First-principles data

[r²SCAN+rVV10] Hg3OsF6 in C2/m: Hg 5d PDOS per atom integrated over occupied states = 10, centre of gravity of the occupied Hg 5d states with respect to the Fermi energy = -7.11 eV, Os 5d PDOS per atom integrated over occupied states = 5.0, centre of gravity of the occupied Os 5d states with respect to the Fermi energy = -5.78 eV, F 2p PDOS per atom integrated over occupied states = 5.5, centre of gravity of the occupied F 2p states with respect to the Fermi energy = -5.49 eV
[HSE06 + SOC] Mg₂ZnO₃ in P3̄m1, p-type carriers: thermopower at room temperature for a doping level of 1e+18 cm⁻³ = 678 μV/K, thermopower at room temperature for a doping level of 1e+19 cm⁻³ = 480 μV/K, thermopower at room temperature for a doping level of 1e+20 cm⁻³ = 285 μV/K, thermopower at room temperature for a doping level of 1e+21 cm⁻³ = 122 μV/K
[r²SCAN] Hf₂GaC in P6₃/mmc, neutral V_C center, C-rich: defect formation enthalpy ΔH_f = 3.67 eV
[r²SCAN] AgGa₅Se₄S₄ in P4̄2m, at 600 K: lattice thermal conductivity (κ_l) along [100] = 1.8 W/mK, phonon thermal conductivity along b = 1.8 W/mK, c-axis lattice thermal conductivity = 0.59 W/mK
[PET-OMat-S (machine-learned potential)] ScGaB₂O₆ in R3̄: lowest zone-center optical phonon frequency (negative if imaginary) = 199.6 cm-1
[r²SCAN] Ca₂Rh₃Ir in P6₃/mmc: absorption cross section per unit volume of a small sphere in water from 400 to 700 nm = 15 μm²/μm³, absorption cross section per unit volume of a small sphere in water from 700 to 1350 nm = 4.0 μm²/μm³
[HSE06] BeZnSe₂ in I4̄2d: density = 4.857 g/cc, mean nearest-neighbour distance = 2.297 angstrom, a = 5.447 angstrom, length of lattice vector c = 10.71 angstrom, Se–neighbour distance averaged over the 4 closest atoms = 2.350 angstrom
[r²SCAN] Ca₂Ir₂In₃ in C2/m: C46 = 2.0 GPa